Computed values

When Cd6SSe5 (space group Cmmm) is calculated with HSE06, the theoretical bandgap energy is 0.4 eV.